{"formula": "Ru6Ga5Sb", "sg": "Immm, #71", "xc": "r2SCAN", "mean Bader charge (Ru) [e]": -0.57, "mean Bader charge (Ga) [e]": 0.57, "mean Bader charge (Sb) [e]": 0.58}
{"formula": "Ba2Ga2SiO7", "sg": "P21", "case": "holes", "xc": "r²SCAN + spin-orbit coupling", "remark": "The holes are so heavy that they may hop rather than move in bands, which the calculation assumes", "Seebeck coefficient at 300 K (doping 1e+18 per cm³) [μV/K]": 749, "Seebeck coefficient at 300 K (doping 1e+19 per cm³) [μV/K]": 550, "Seebeck coefficient at 300 K (doping 1e+20 per cm³) [μV/K]": 351, "Seebeck coefficient at 300 K (doping 1e+21 per cm³) [μV/K]": 144}
{"formula": "rock-salt CaSe", "sg": "Fm-3m", "xc": "HSE06+D3", "computed band gap [eV]": 2.9, "expt.": "band gap 3.85 eV (NaCl structure, 2 K, indirect, X-Gamma)"}
{"formula": "PrB2C2", "sg": "P4/mbm", "xc": "r2SCAN", "plasma energy (a) [eV]": 5.2, "plasma energy (c) [eV]": 4.8}
{"formula": "K6Hg2O", "sg": "Fm-3m, #225", "xc": "r2SCAN", "electrons outside the atoms per formula unit": 0.17}
{"formula": "Cu3(PO4)2 (copper phosphate)", "sg": "P-1, #2", "case": "at 600 K", "xc": "r2SCAN", "median speed (heat carriers along the worst direction) [km/s]": 1.2, "median lifetime (heat carriers along the worst direction) [ps]": 1.8}
{"formula": "Mn2SiSe4", "sg": "I-42m", "xc": "MVS", "electron effective mass [electron masses]": 0.86}
{"formula": "Fe2Co3Ga", "sg": "P-3m1", "case": "+2% biaxial strain in the (0001) plane", "xc": "PBEsol", "strain normal to the (0001) plane [%]": -1.007}
{"formula": "Mg2ZnS3", "sg": "Cmc21", "xc": "r²SCAN+rVV10", "formation energy [eV per atom]": -1.4}
{"formula": "CrPd2Ag", "sg": "P4/mmm, #123", "case": "at 16 GPa", "xc": "rVV10", "density of states within about 0.2 eV of the Fermi level [states/eV per atom]": 0.745, "mean Fermi velocity [10⁵ m/s]": 3.219, "spin polarisation near the Fermi level [%]": 74.66, "largest spin moment on one atom [μB]": 3.179, "magnetocrystalline anisotropy (positive for an easy axis) [meV/atom]": 0.014, "magnetocrystalline anisotropy per volume (positive for an easy axis) [MJ/m³]": 0.154}
{"formula": "cuspidine-type Pr4Ga2O9", "case": "Pr self-interstitial (Pr(i)), in the growth that favours it most", "xc": "r²SCAN with HSE06 band edges", "formation energy with Fermi level in mid gap [eV]": 0.79}
{"formula": "CuZn2GaS4", "sg": "I-42m", "case": "S vacancy, in the growth that favours it most", "xc": "r²SCAN with HSE06 band edges", "formation energy with Fermi level in mid gap [eV]": 2.21}
{"formula": "Sr5Si3 on top of Si (001), with interfacial B", "xc": "r²SCAN with HSE06 band edges", "remark": "this method failed its lab check", "electron barrier [eV]": 0.63, "hole barrier [eV]": 0.49}
{"formula": "Mg3Cd5Te8", "sg": "Pm", "case": "neutral Mg vacancy (site 1 of 3), 32-atom cell", "xc": "r2SCAN", "mean outward shift of the defect site's first shell of neighbours [Å]": 0.026, "largest shift of a host atom [Å]": 0.329}
{"formula": "Nb2RuRh4Pt (301)", "sg": "I4/mmm, #139", "xc": "r2SCAN", "surface energy [J/m²]": 2.7}
{"formula": "Zn5S4Te", "sg": "I-4", "xc": "r2SCAN", "lowest optical phonon at the zone centre (negative if imaginary) [cm⁻¹]": 83.36, "mean lattice thermal conductivity at 300 K [W/(m K)]": 17.54, "lattice thermal conductivity across the c axis at 300 K [W/(m K)]": 17.83, "lattice thermal conductivity along the c axis at 300 K [W/(m K)]": 16.96, "mean lattice thermal conductivity at 300 K with a single isotope of each element [W/(m K)]": 18.90}
{"formula": "BaAl4O7", "sg": "Pnma", "case": "interstitial H, in the growth that favours it most", "xc": "r²SCAN with HSE06 band edges", "remark": "further charges may be stable", "formation energy with Fermi level in mid gap [eV]": 0.66}
{"formula": "(C4H6O4)(CH4N2S)2", "sg": "P-1", "xc": "r²SCAN+rVV10", "distance to the next valence band [eV]": 0.02}
{"formula": "Tl2SrNpSe4", "sg": "P2/m", "xc": "r²SCAN+rVV10", "hole mass (at 8° from the normal to the ab plane) [m_e]": 0.33, "hole mass (along b) [m_e]": 0.58, "hole mass (at 8° from a) [m_e]": 1.1}
{"formula": "Cs2TlCl5", "sg": "I4mm", "xc": "LDA", "electron effective mass [electron masses]": 0.45}
{"formula": "MgFeSn2O6", "sg": "P1, #1", "case": "at 300 K", "xc": "r²SCAN+U", "frequency below which heat is carried (50%) [cm-1]": 63, "frequency below which heat is carried (90%) [cm-1]": 143}
{"formula": "SrHg2Br6", "sg": "C2/m", "xc": "r²SCAN+rVV10", "energy above hull [meV/atom]": 62, "cohesive energy [eV/atom]": 2.48, "density [g/cm³]": 5.50, "formation energy with spin-orbit coupling [eV/atom]": -1.104}
{"formula": "Ag2Au2Sb", "sg": "P4/mbm", "xc": "r2SCAN", "formation energy [eV per atom]": 0.0}
{"formula": "BaGa2B2O7", "sg": "Cmcm, #63", "xc": "r2SCAN", "bulk modulus [GPa]": 89}